First-principles data

When orthorhombic AlCo₂Dy₆ (Immm) is calculated with DFT (r2SCAN), the incompressibility is 55 GPa.